[rev-vdW-DF2] CsOs2O6 (Fd-3m): volume = 14.7 Å³ per atom
[r2SCAN] HfFeGa5 (P4/mmm), ε_[100] = -3.6%, uniaxial: volume = 15.4 Å³ per atom
[r2SCAN] CdZn2BiSb (P-3m1): volume = 25.1 Å³ per atom
[r²SCAN+rVV10] Cs2AmBr6 (P-3m1): volume = 36.1 Å³ per atom
[r2SCAN] La2Zn2In3 (Cmcm): volume = 25.6 Å³ per atom
[PBEsol] Cs2HgS2 (C2/m): volume = 38.1 Å³ per atom
[r2SCAN] WPd14Cu (P4/mmm): volume = 14.7 Å³ per atom
[r2SCAN] Zn2PBr (I-42d): volume = 23.4 Å³ per atom